Simulation summary

Mg2HgZn2Te5 (space group Imm2)
functional: HISS
computed band gap Eg: 2.09 eV

Ag3PO4 (space group P-3m1)
functional: r2SCAN
remark: without LO-TO splitting
maximum zone-center phonon frequency (no LO-TO splitting): 1001 cm^-1

Sc2Ba3O5Te (space group P4/mmm, no. 123), calculated at 600 K
functional: r2SCAN
median vg of heat-carrying phonons along the κ_max direction: 2.0 km/s
median relaxation time τ of the heat carriers in the direction of maximum thermal conductivity: 2.9 ps

Sc2S3 (space group Fddd, no. 70), under 1 GPa
functional: PBEsol
remark: doubtful
conduction-band effective mass: 0.39 m_e